First-principles data

In2ZrF6 [P-3m1] by r2SCAN + spin-orbit coupling => SOC-induced valence-band spin splitting 0.00 meV, linear spin-splitting coefficient for holes 0.00 eV Å, conduction-band spin splitting Δc 0.00 meV, spin-splitting coefficient αCB 0.00 eV Å
Mn3Al2Si [Cmmm], on the lattice of Mn3Al2Ge by PBEsol => net magnetic moment μ 1.07 μB per atom
BeP₂ (beryllium diphosphide) [C2/c, no. 15] by r2SCAN => average linear thermal expansion coefficient at 300 K 5.1 ×10⁻⁶ K⁻¹, average linear thermal expansion coefficient between 300 and 1000 K 7.0 ×10⁻⁶ K⁻¹, direction-averaged linear thermal expansivity at 300 K from a full quasi-harmonic calculation 5.2 ×10⁻⁶ K⁻¹, mean Gruneisen coefficient γ(300 K) 0.74, thermal pressure slope αV·KT at 300 K 1.4 MPa/K, volumetric expansion from zero-point vibrations relative to the static lattice 0.87 % of volume
Zr₄Ru₅Sn [P4/mmm, no. 123] by r2SCAN => Fermi-level density of states g(EF) in the presence of SOC 0.19 per eV per atom
Ag(C₄H₄N₂)(NO₂) [C2/c, no. 15] by r2SCAN + spin-orbit coupling => intrinsic S at T = 900 K (DOS scattering model) -750 μV K⁻¹
Sr3Zn2Al7 [R-3m] by r2SCAN => Zn–Al nearest-neighbor distance 2.66 Å, closest Al–Al contact distance 2.84 Å, Sr–Zn nearest-neighbor distance 3.34 Å, Sr–Al nearest-neighbor distance 3.35 Å
GdLuCu₂Ge₂ [P3m1, no. 156] by HSE06 => calculated band-gap energy 0.00 eV
Sr2MgSbAs [Cmc21], holes by HSE06 + spin-orbit coupling => S (900 K, doping 1e+18 cm⁻³) 633 μV K⁻¹, S (900 K, doping 1e+19 cm⁻³) 437 μV K⁻¹, S (900 K, doping 1e+20 cm⁻³) 246 μV K⁻¹, S (900 K, doping 1e+21 cm⁻³) 92 μV K⁻¹
ZnP4 [P41212] by r2SCAN => refractive index for light polarized perpendicular to the c axis 3.632, refractive index for light polarized along the c axis 3.576
cassiterite (tin dioxide), defect pair of an aluminum substitutional on tin and an antimony substitutional on tin by r2SCAN => pairing energy ((Al(Sn)–Sb(Sn))⁺ from Al(Sn)⁰ + Sb(Sn)⁺, energy released on pairing) 0.10 eV, pairing energy ((Al(Sn)–Sb(Sn))⁰ from Al(Sn)⁻ + Sb(Sn)⁺, energy released on pairing) 0.42 eV
HfTiSi₂ [Pmc2₁, no. 26] by r2SCAN => average imaginary part of the interband relative permittivity (800–2500 nm) 41
PuNi3-type ThFe₃ by r2SCAN => shear modulus 46.9 GPa, modulus of elasticity 123 GPa, Poisson's coefficient ν 0.31, crystal density 10.1 g/cc, hydrostatic bulk modulus 108 GPa, elastic anisotropy (universal index) 0.27
KH(100) [Fm3̄m]/Si(100) [Fd3̄m] by r2SCAN+rVV10 => minimum interfacial distance 1.66 Å, interface dipole potential step ΔV -5.03 eV
Ca₆Se₃O₂ [C2/m, no. 12], (001) in-plane biaxial strain of +1% by PBEsol => lowest zone-centre optic mode frequency (negative when imaginary) 51.60 1/cm
HfTiO4 [Pca21], (010) surface by r2SCAN => surface energy per unit area 1.39 J m⁻²
NiWO₄ (nickel tungstate) [P2/c, no. 13] by r2SCAN+U (remark: in its own antiferromagnetic order) => net magnetic moment μ 0.00 μB per atom